DFT results

r2SCAN meta-GGA gives Bi₃SbO₇ in P-1, triclinic a unit-cell volume of 330.4 Å³ and a number of atoms in the cell of 22.